Calculated properties

Crystal  Space group  Method  Remark  Result
Nb3MoCN2  Immm  MACE-MPA-0 (machine-learned potential)  -  cell volume V 168.5 Å³; number of atoms in the cell 14
NaAgS  Cmme  PBEsol+D3(BJ)  doubtful: it relaxed to a cell whose proportions differ from the given one's by over 8%  unit cell volume 262.7 Å³; number of atoms in the cell 12
Cs2PdH4  P42/mnm  r²SCAN+rVV10  -  unit cell volume (Z = 2) 329.7 Å³; volume per atom 23.55 Å³
Mn4Al3  I4/mmm  PET-OMat-S (machine-learned potential)  -  cell volume V 168.5 Å³; number of formula units Z 2
NaCl-type ErP  -  DFT (PBEsol)  not the ground state  cell volume 171.4 Å³; number of formula units Z 4
YAu2Zn3  P6/mmm  SevenNet-l3i5 (machine-learned potential)  -  conventional cell volume 112.3 Å³; number of formula units Z 1; volume per atom 18.71 Å³
ZnHg3Se2Te2  Cmm2  HSE06 hybrid DFT  -  unit cell volume 489.6 Å³; number of formula units Z 2; volume per atom 30.60 Å³
Nb2Pt  I4/mcm  TM  -  conventional cell volume (12 atoms) 209.9 Å³